Simulation summary

formula  space group  system  theory  remark  formation energy [eV/atom]
Zr₂FeH₅  P4/ncc, No. 130  -  DFT-r2SCAN  -  -0.42
Ga₂Al₂NAs₃  P3m1, No. 156  -  r2SCAN+rVV10  doubtful: it includes the strain energy of another functional's geometry  -0.41
La₆P₂SeS₃  C2, No. 5  -  PET-OMAD-S (machine-learned potential)  -  -1.88
Ca₃GaAlSi₂  Imm2, No. 44  -  DFT-r2SCAN  -  -0.56
NbSe₂  P6̄m2, No. 187  -  r2SCAN+rVV10  -  -0.98
Pb4MgS5  R-3m  -  TPSS  doubtful: it includes the strain energy of another functional's geometry  -0.74
La₂PdSiO₆  P2₁/c, No. 14  -  DFT-r2SCAN  -  -2.96
MoCrAs₃P  Cm, No. 8  -  r2SCAN+rVV10  -  -0.24
CsKHfMoN₄  P2₁3, No. 198  -  DFT-r2SCAN  -  -0.94
SrNiZnGe2  I4mm  -  DFT-HSE06  -  -0.37
IrAl₀.₇₅Mg₂.₂₅  P6₃/mmc, No. 194  statistically disordered mixed crystal  DFT-r2SCAN  -  -0.46
RbMnFe₂Cl₈  C2/m, No. 12  -  r2SCAN+U+rVV10  -  -1.39
Sr₂CuRuO₆  C2/m, No. 12  -  DFT-r2SCAN  -  -1.90
Ga₂GeSe  P4̄m2, No. 115  -  r2SCAN+rVV10  -  -0.32
Cu₂CaSiS₃Se  Cm, No. 8  -  vdW-DF3-opt1  -  -0.91
Cs₂NaRhBr₆  P3̄m1, No. 164  -  r2SCAN+rVV10  -  -1.44
LiBe2BO4  I-42m  -  DFT-r2SCAN  -  -2.73
Ba₃Sr₄O₇  R3̄m, No. 166  -  r2SCAN+rVV10  -  -2.93
NiRh₂B₂  C2/c, No. 15  -  DFT-r2SCAN  -  -0.31
Co3O2(BO3)  Pbam  -  r2SCAN+U  -  -1.66
Rb₄CuZn₃F₁₂  I4/mmm, No. 139  -  DFT-r2SCAN  -  -2.70
RaCdOSe  P63mc  -  r2SCAN+rVV10  -  -1.81
Ti₂InGe  P4/mmm, No. 123  -  DFT (LDA)  doubtful: it includes the strain energy of another functional's geometry  -0.41
Hf₄Co₃Au  Pm, No. 6  -  DFT-PBEsol  -  -0.41